Simulation summary

We ran r2SCAN+rVV10 on Na2PdCl5 in P-1 and found that its interband spacing to the next-higher band at the electron band edge is 0.25 eV and its splitting between the top two valence bands at the VBM is 0.21 eV.